Computed values

Compound & Symmetry & Case & Method & Remark & Result \\
\hline
L12 PtNi3 & - & sheared by +1.2% between the [110] and [001] axes & PBEsol & - & reflectance at 589 nm 70.92 %; refractive index at 589 nm 2.396; extinction coefficient at 589 nm 4.629; refractive index at 193 nm 1.395; extinction coefficient at 193 nm 1.729 \\
Hf4B3C & Pm-3m & - & PBEsol & - & reflectance at 589 nm 51.97 %; refractive index at 589 nm 2.136; refractive index at 193 nm 2.065; extinction coefficient at 193 nm 1.957 \\
KNaLiAu3P2 & R3m & - & SOGGA11-X & doubtful & reflectance at 589 nm 31.68 %; extinction coefficient at 589 nm 0.002 \\
barium copper oxide Ba2CuO3 & Immm & +3.6% biaxial (001) strain at constant perpendicular cell length & r²SCAN & - & reflectance at 589 nm 12.35 %; refractive index at 589 nm 2.062; extinction coefficient at 589 nm 0.187; refractive index at 193 nm 2.019; extinction coefficient at 193 nm 0.672 \\
VTi2Si3C6 & P3m1 & +2% axial strain in the [11-20] direction & r²SCAN & - & reflectance at 589 nm 36.00 %; refractive index at 589 nm 3.850; extinction coefficient at 589 nm 0.735; refractive index at 193 nm 1.752; extinction coefficient at 193 nm 1.829 \\
Nb2MoWSe8 & Pm & - & r2SCAN+D3(BJ) & - & reflectance at 589 nm 35.63 %; refractive index at 589 nm 3.842; refractive index at 193 nm 1.782; extinction coefficient at 193 nm 2.256 \\
WReS2Se2 & Cm & - & r2SCAN+D3(BJ) & - & reflectance at 589 nm 32.37 %; refractive index at 589 nm 3.499; extinction coefficient at 589 nm 0.673; refractive index at 193 nm 2.007; extinction coefficient at 193 nm 2.322 \\
TaAs2 & C2/m & - & AK13 & - & reflectance at 589 nm 47.60 %; refractive index at 589 nm 4.700; extinction coefficient at 589 nm 1.841; refractive index at 193 nm 1.705; extinction coefficient at 193 nm 2.758 \\
NiCo2CuAl4 intermetallic & R-3m & - & PBEsol & - & reflectance at 589 nm 41.35 %; refractive index at 589 nm 2.627; extinction coefficient at 589 nm 2.182; refractive index at 193 nm 1.617; extinction coefficient at 193 nm 2.412 \\
rubidium potassium sodium arsenide RbKNaAs & P6_3mc & in the RbKNaSb lattice & PBEsol & - & reflectance at 589 nm 34.05 %; refractive index at 589 nm 1.954; extinction coefficient at 589 nm 1.768; refractive index at 193 nm 0.946; extinction coefficient at 193 nm 0.857 \\
ReNiSn intermetallic & P-43m & 10 GPa & r²SCAN & - & reflectance at 589 nm 55.21 %; refractive index at 589 nm 3.982; extinction coefficient at 589 nm 3.277; refractive index at 193 nm 1.651; extinction coefficient at 193 nm 2.525 \\